Computed values

Formula, Space group, Theory, Result
Ba2Mn2F11, "P3_2, no. 145", r2SCAN+U, unit-cell volume 661.5 Å³; number of formula units Z 3; volume per atom 14.70 Å³
Mg6Cd2Ga, "P-62m, no. 189", r²SCAN, unit-cell volume 188.0 Å³; number of formula units Z 1; volume per atom 20.89 Å³
MnPt5, "Cmmm, no. 65", r²SCAN, unit-cell volume (Z = 2) 182.4 Å³
CaAg2As2, "I4/mmm, no. 139", r²SCAN, unit-cell volume 211.6 Å³; number of atoms in the cell 10
TaMo, "Cmmm, no. 65", r²SCAN, unit-cell volume 66.96 Å³; number of atoms in the cell 4
Cu2PtNiAl4, Fmm2, r2SCAN+rVV10, unit-cell volume 824.8 Å³; number of formula units Z 8
CdAl2Se4, Fd-3m, HSE, unit-cell volume (56 atoms) 1278 Å³
wurtzite ZnS, P63mc, r²SCAN, unit-cell volume 78.27 Å³; number of atoms in the cell 4; volume per atom 19.57 Å³
BaTaS3, "P6_3/mmc, no. 194", GGA-PBE, unit-cell volume (10 atoms) 237.9 Å³; volume per atom 23.79 Å³
cesium dichlorobromide, "P6_3/mmc, no. 194", GGA-PBEsol, unit-cell volume 393.5 Å³; number of atoms in the cell 8
AgInSe2, P42/m, AM05, unit-cell volume (8 atoms) 277.6 Å³; volume per atom 34.70 Å³
CdZn2O3, Fmmm, DFT-LDA, unit-cell volume (Z = 4) 251.0 Å³